First-principles data

[r2SCAN meta-GGA] Sc8ZrN6 in R-3, #148: electron population outside the atomic regions per formula unit = 1.99